DFT results

At the r2SCAN level, BeZnP2 [Cmcm] shows a cell volume V of 264.6 Å³, a number of atoms in the cell of 16 and a volume per atom of 16.54 Å³.
According to SOGGA, AlB2-type ZrB₂ [P6/mmm, hexagonal] has a cell volume V (Z = 1) of 30.10 Å³.